[DFT-PBEsol] Co3LaB2 [P6/mmm, hexagonal]: unit cell volume = 66.42 Å³, number of atoms in the cell = 6
[DFT-PBEsol] PuIn3 [P4/mmm] (remark: not the ground state): unit cell volume = 95.98 Å³, number of atoms in the cell = 4